First-principles data

r2SCAN+DMFT at 600 K predicts that W2N3 (ditungsten trinitride) [Cm] has a relative DMFT spectral weight of the magnetic ions at the poorer gap edge (taken as 0 for no gap or a gap set by a wide band) of 0.00 %.
PBEsol+DMFT at 600 K with a fixed double counting predicts that V2NiSn6 [I4/mcm] (double counting: fixed, bands: pbesol, kelvin: 600) has a relative DMFT spectral weight of the magnetic ions at the poorer gap edge (taken as 0 for no gap or a gap set by a wide band) of 0.00 %.